We ran r2SCAN with HSE06 band edges on the point defect C_{P} in AsPSnZn (space group No. 24) (in the growth environment that most promotes this defect) and found that its formation energy E_f of the defect with charge 0 for a Fermi level at the top of the valence band is 2.95 eV and its formation energy E_f of the defect with charge -1 for a Fermi level at the top of the valence band is 2.97 eV.
When the point defect Sr_{Ag} in AgCuGaInTe₄ (space group No. 82) (in the growth environment that most promotes this defect) is calculated with r2SCAN+rVV10 with HSE06 band edges, the formation energy E_f of the defect with charge +1 for a Fermi level at the top of the valence band is 1.20 eV, the formation energy E_f of the defect with charge 0 for a Fermi level at the top of the valence band is 2.30 eV and the formation energy E_f of the defect with charge -1 for a Fermi level at the top of the valence band is 3.64 eV.
We ran r2SCAN+rVV10 with HSE06 band edges on O on Cl's site in AcCl3 (space group P63/m) (in the growth that favours it most) and found that its formation energy E_f of the defect with charge +2 for a Fermi level at the top of the valence band is 0.32 eV, its formation energy E_f of the defect with charge +1 for a Fermi level at the top of the valence band is 0.51 eV, its formation energy E_f of the defect with charge 0 for a Fermi level at the top of the valence band is 1.94 eV and its formation energy E_f of the defect with charge -1 for a Fermi level at the top of the valence band is 3.64 eV.
When the point defect Se_{Zn} in BeSe₄Zn₃ (space group No. 121) (4d site at (0, 0.5, 0.25), at the chemical potential limit giving the lowest defect formation energy) is calculated with r2SCAN with HSE06 band edges (remark: further charges may be stable), the formation energy E_f of the defect with charge +2 for a Fermi level at the top of the valence band is 0.99 eV, the formation energy E_f of the defect with charge +1 for a Fermi level at the top of the valence band is 1.22 eV, the formation energy E_f of the defect with charge 0 for a Fermi level at the top of the valence band is 1.93 eV, the formation energy E_f of the defect with charge -1 for a Fermi level at the top of the valence band is 3.89 eV and the formation energy E_f of the defect with charge -2 for a Fermi level at the top of the valence band is 5.91 eV.
We ran r2SCAN+rVV10 with HSE06 band edges on the point defect Si_{Ga} in AsGa₄Sb₃ (space group No. 121) (in the growth environment that most promotes this defect) and found that its formation energy E_f of the defect with charge +1 for a Fermi level at the top of the valence band is 0.28 eV, its formation energy E_f of the defect with charge 0 for a Fermi level at the top of the valence band is 1.15 eV and its formation energy E_f of the defect with charge -1 for a Fermi level at the top of the valence band is 2.74 eV.
When the point defect Al_{Sc} in B1 NSc (in the growth environment that most promotes this defect) is calculated with r2SCAN with HSE06 band edges, the formation energy E_f of the defect with charge 0 for a Fermi level at the top of the valence band is 1.28 eV.
We ran r2SCAN with HSE06 band edges on C on O's site in rock-salt SrO (space group Fm-3m) (in the growth that favours it most) (remark: further charges may be stable) and found that its formation energy E_f of the defect with charge +4 for a Fermi level at the top of the valence band is -4.57 eV, its formation energy E_f of the defect with charge +3 for a Fermi level at the top of the valence band is -2.25 eV, its formation energy E_f of the defect with charge +1 for a Fermi level at the top of the valence band is 1.39 eV, its formation energy E_f of the defect with charge 0 for a Fermi level at the top of the valence band is 3.16 eV and its formation energy E_f of the defect with charge -1 for a Fermi level at the top of the valence band is 6.53 eV.
When the point defect Fe_{Mg} in clinopyroxene GeMgO₃ (Wyckoff position 4e (0, 0.09, 0.25), at the chemical potential limit most favorable to the defect) is calculated with r2SCAN with HSE06 band edges, the formation energy E_f of the defect with charge +2 for a Fermi level at the top of the valence band is -2.44 eV and the formation energy E_f of the defect with charge +1 for a Fermi level at the top of the valence band is -2.46 eV.
We ran r2SCAN+rVV10 with HSE06 band edges on the point defect Li_{Mg} in CdMg₃Te₄ (space group No. 215) (in the growth environment that most promotes this defect) and found that its formation energy E_f of the defect with charge +1 for a Fermi level at the top of the valence band is 1.02 eV, its formation energy E_f of the defect with charge 0 for a Fermi level at the top of the valence band is 1.04 eV and its formation energy E_f of the defect with charge -1 for a Fermi level at the top of the valence band is 1.61 eV.
We ran r2SCAN with HSE06 band edges on the point defect C_{P} in AlCa₃P₃ (space group No. 62) (growth environment most conducive to this defect, lattice site 4c (0.04, 0.25, 0.35)) (remark: further charges may be stable) and found that its formation energy E_f of the defect with charge +2 for a Fermi level at the top of the valence band is 2.83 eV, its formation energy E_f of the defect with charge +1 for a Fermi level at the top of the valence band is 3.01 eV, its formation energy E_f of the defect with charge 0 for a Fermi level at the top of the valence band is 2.37 eV and its formation energy E_f of the defect with charge -1 for a Fermi level at the top of the valence band is 2.63 eV.
We ran r2SCAN with HSE06 band edges on the point defect Vac_{H} in BaH₃NaPd (space group No. 194) (in equilibrium with the competing phases the host would decompose into) and found that its formation energy E_f of the defect with charge +3 for a Fermi level at the top of the valence band is -0.23 eV, its formation energy E_f of the defect with charge +1 for a Fermi level at the top of the valence band is -0.76 eV, its formation energy E_f of the defect with charge 0 for a Fermi level at the top of the valence band is 0.57 eV and its formation energy E_f of the defect with charge -1 for a Fermi level at the top of the valence band is 2.43 eV.
When the point defect N_{C} in 15R-CSi (Wyckoff 3a (0, 0, 0.58), at the chemical potential limit that most favors the defect) is calculated with r2SCAN with HSE06 band edges, the formation energy E_f of the defect with charge +1 for a Fermi level at the top of the valence band is -1.31 eV and the formation energy E_f of the defect with charge 0 for a Fermi level at the top of the valence band is 1.50 eV.
When the point defect N_{O} in thoreaulite (O₆SnTa₂) (Wyckoff position 8f (0.22, 0.06, 0.35), at the chemical potential limit most favorable to the defect) is calculated with r2SCAN with HSE06 band edges (remark: further charges may be stable), the formation energy E_f of the defect with charge 0 for a Fermi level at the top of the valence band is 2.36 eV and the formation energy E_f of the defect with charge -1 for a Fermi level at the top of the valence band is 2.93 eV.
When the point defect Ca_{Si} in α-N₄Si₃ (space group No. 159) (growth environment most conducive to this defect, lattice site 6c (0.08, 0.51, 0)) is calculated with r2SCAN with HSE06 band edges, the formation energy E_f of the defect with charge -1 for a Fermi level at the top of the valence band is 7.21 eV and the formation energy E_f of the defect with charge -2 for a Fermi level at the top of the valence band is 10.34 eV.
We ran r2SCAN+rVV10 with HSE06 band edges on Se on S's site in Ge8Se7S (space group P-1) (in the growth that favours it most) and found that its formation energy E_f of the defect with charge 0 for a Fermi level at the top of the valence band is -0.02 eV.
We ran r2SCAN with HSE06 band edges on the point defect Oᵢ in Ca₂HfO₄ (space group No. 55) (in the growth environment that most promotes this defect) (remark: further charges may be stable) and found that its formation energy E_f of the defect with charge +1 for a Fermi level at the top of the valence band is 1.03 eV, its formation energy E_f of the defect with charge 0 for a Fermi level at the top of the valence band is 1.98 eV, its formation energy E_f of the defect with charge -1 for a Fermi level at the top of the valence band is 4.25 eV and its formation energy E_f of the defect with charge -2 for a Fermi level at the top of the valence band is 6.54 eV.
We ran r2SCAN with HSE06 band edges on O vacancy in Bi6MgO8(SO4)2 (space group C2) (site 2b at 0 0.28 0.5, in the growth that favours it most) (remark: further charges may be stable) and found that its formation energy E_f of the defect with charge +2 for a Fermi level at the top of the valence band is -3.66 eV, its formation energy E_f of the defect with charge +1 for a Fermi level at the top of the valence band is -0.67 eV and its formation energy E_f of the defect with charge 0 for a Fermi level at the top of the valence band is 1.71 eV.
When Se vacancy in Al2GeSe (space group I-42d) (in the growth that favours it most) is calculated with r2SCAN with HSE06 band edges (remark: further charges may be stable), the formation energy E_f of the defect with charge +2 for a Fermi level at the top of the valence band is 1.21 eV, the formation energy E_f of the defect with charge +1 for a Fermi level at the top of the valence band is 1.95 eV, the formation energy E_f of the defect with charge 0 for a Fermi level at the top of the valence band is 2.45 eV, the formation energy E_f of the defect with charge -1 for a Fermi level at the top of the valence band is 3.82 eV and the formation energy E_f of the defect with charge -2 for a Fermi level at the top of the valence band is 5.14 eV.
We ran r2SCAN with HSE06 band edges on the point defect F_{O} in monoclinic CaGe₂O₅ (Wyckoff position 4e (0, 0.07, 0.25), at the chemical potential limit most favorable to the defect) and found that its formation energy E_f of the defect with charge +1 for a Fermi level at the top of the valence band is -2.37 eV and its formation energy E_f of the defect with charge -1 for a Fermi level at the top of the valence band is 6.57 eV.
When the point defect Vac_{O} in CuLa₃O₂S₃ (space group No. 62) (growth environment most conducive to this defect, lattice site 4c (0.43, 0.25, 0.49)) is calculated with r2SCAN with HSE06 band edges, the formation energy E_f of the defect with charge +2 for a Fermi level at the top of the valence band is -0.15 eV.
We ran r2SCAN with HSE06 band edges on the point defect Vac_{Pr} in BaO₇Pr₂Sc₂ (space group No. 136) (in the growth environment that most promotes this defect) (remark: further charges may be stable) and found that its formation energy E_f of the defect with charge +3 for a Fermi level at the top of the valence band is 3.04 eV, its formation energy E_f of the defect with charge +1 for a Fermi level at the top of the valence band is 3.55 eV, its formation energy E_f of the defect with charge 0 for a Fermi level at the top of the valence band is 4.46 eV, its formation energy E_f of the defect with charge -1 for a Fermi level at the top of the valence band is 5.78 eV, its formation energy E_f of the defect with charge -2 for a Fermi level at the top of the valence band is 6.93 eV and its formation energy E_f of the defect with charge -3 for a Fermi level at the top of the valence band is 8.45 eV.
We ran r2SCAN with HSE06 band edges on interstitial H in Li4P2S6 (space group P-3m1) (in the growth that favours it most) (remark: further charges may be stable) and found that its formation energy E_f of the defect with charge +1 for a Fermi level at the top of the valence band is 0.05 eV, its formation energy E_f of the defect with charge 0 for a Fermi level at the top of the valence band is 1.98 eV and its formation energy E_f of the defect with charge -1 for a Fermi level at the top of the valence band is 3.51 eV.
We ran r2SCAN+rVV10 with HSE06 band edges on the point defect Hg_{In} in AsHgInSe (space group No. 160) (in the growth environment that most promotes this defect) and found that its formation energy E_f of the defect with charge +1 for a Fermi level at the top of the valence band is 1.77 eV, its formation energy E_f of the defect with charge 0 for a Fermi level at the top of the valence band is 1.10 eV and its formation energy E_f of the defect with charge -1 for a Fermi level at the top of the valence band is 1.12 eV.
We ran r2SCAN with HSE06 band edges on the point defect Nd_{Ca} in BCaN₃Sr₂ (space group No. 123) (in the growth environment that most promotes this defect) and found that its formation energy E_f of the defect with charge +1 for a Fermi level at the top of the valence band is -0.93 eV and its formation energy E_f of the defect with charge 0 for a Fermi level at the top of the valence band is 0.77 eV.